Computed values

Task: estimate the HSE06 hybrid DFT result for monoclinic CsO3 (cesium ozonide) (space group P2_1/c).
Answer: cell volume 348.8 Å³, number of atoms in the cell 16 and volume per atom 21.80 Å³

Task: estimate the OFR2 result for TiSi (space group P4/mmm).
Answer: unit-cell volume 90.92 Å³, number of atoms in the cell 6 and volume per atom 15.15 Å³

Task: estimate the r2SCAN meta-GGA result for monoclinic V3MnGa (space group C2/m).
Answer: unit cell volume (20 atoms) 273.4 Å³

Q: What does r2SCAN meta-GGA give for clinopyroxene MgFeSi2O6 (space group C2/c)?
A: The unit cell volume is 409.6 Å³ and the number of formula units Z is 4.